Calculated properties

Q: What does r2SCAN give for ZrPSe in Immm?
A: The ΔE_hull is 26 meV/atom, the cohesive energy of the solid is 5.17 eV atom⁻¹, the DOS(EF) is 0.12 per eV per atom, the unrenormalized Sommerfeld coefficient γ0 is 0.87 mJ/(mol K²) and the density ρ is 5.74 g/cm^3.

Task: estimate the r2SCAN result for Ir1 Ni1 Sn1 Zr1 in F-43m, #216.
Answer: ΔE_hull 135 meV/atom, cohesive energy of the solid 5.73 eV atom⁻¹, DOS(EF) 0.72 per eV per atom, unrenormalized Sommerfeld coefficient γ0 6.84 mJ/(mol K²), density ρ 11.56 g/cm^3 and formation energy E_f calculated with spin–orbit coupling (SOC) -0.541 eV atom⁻¹